compound, space group, theory, absorption threshold for vertical transitions at α = 10 μm⁻¹ [eV], direct absorption coefficient at 589 nm [per μm], ideal solar conversion efficiency of a 0.5 micron thick PV cell without phonon-assisted absorption [%]
antifluorite Rb₂Se, No. 225, r2SCAN+rVV10 shifted to the HSE06 gap, 3.65, 0.00, 3.2